First-principles data

orthorhombic CuBiSrS₂Te (Cmcm) was studied in PBEsol, where its unit cell volume (24 atoms) equals 618.8 Å³.
hexagonal Pt₃CaB (P-6m2) was studied in PBEsol, where its unit cell volume (5 atoms) equals 76.01 Å³.
Within r²SCAN, monoclinic V₂Bi₄O₁₁ (P2₁/c) is found to have a unit cell volume of 491.3 Å³ and a number of formula units Z of 2.
orthorhombic Lu₇CsS₁₁ (Cmce) was studied in PBE+D3, where its unit cell volume equals 3739 Å³ and its number of atoms in the cell equals 152.